With r2SCAN, we obtain for CsCrS2 in R-3m a density of 4.47 g/cm³, an energy above competing phases of 29 meV/atom and a cohesive energy of 3.69 eV/atom.
Calculations on Ta2WN3 in P-6 with MACE-MPA-0 (machine-learned potential) yield a formation energy of -0.71 eV per atom.
With revPBE+D3(BJ), we obtain for SrCaTe2 in P4/mmm a volume of 33.2 Å³ per atom.
Calculations on KEuHfCrO6 in F-43m with PBEsol yield a volume of 12.0 Å³ per atom.
Calculations on Cs6FeMo2O10 in P1 with r2SCAN yield a volume of 26.4 Å³ per atom.
Calculations on a sheet of BiGaCS in R3m (3 layers) with SevenNet-l3i5+D3(BJ) (machine-learned potential) yield a cleavage energy of 0.37 J/m².
With PBE, we obtain for manganese metavanadate in I4122 a net magnetic moment of 0.00 μB per atom.
With r2SCAN+U, we obtain for MnFe2O4 in Imma a largest atomic moment of 4.08 μB, a magnetisation of 0.00 T and a lead of parallel spins over the best other order of -206.4 meV per magnetic atom. In the lab, MnFe2O4 (spinel, Fd-3m) shows an ordered moment of 4.6 μB (for Mn, 4.2 K, tetrahedral A site, neutron diffraction) and a saturation magnetisation of 0.5 T (saturation).
Calculations on CsO3Br in R3m with PBE+D3 yield a formation energy of -0.72 eV per atom. When it is measured, the formation enthalpy is -376 kJ/mol, or -0.779 eV/atom (hexagonal).
With r2SCAN, we obtain for Ba122 in I4/mmm a formation energy of -0.68 eV per atom.
Calculations on Ba3Mn2Cd4Sb6 in C2/m with HSE06 yield a calculated least direct gap of 0.92 eV and a calculated band gap with spin-orbit coupling of 0.80 eV.
Calculations on GaAl2SbAs2 in I-4m2 with PBEsol (remark: doubtful) yield a mean electronic relative permittivity of 12.48, a mean lattice thermal conductivity at 300 K of 25.80 W/(m K), a lattice thermal conductivity across the c axis at 300 K of 29.81 W/(m K), a mean lattice thermal conductivity at 300 K with a single isotope of each element of 26.15 W/(m K) and a long-wavelength refractive index (mean over directions) of 3.533.